According to Boltzmann equation in r²SCAN, tangeite CaCuVO4(OH) (temperature: 300) has a mean phonon Γ/ω (r2SCAN, 300 K) of 3.6 % and a relative coherence contribution to the lattice thermal conductivity at 300 K (BTE, r2SCAN) of 25.07 %.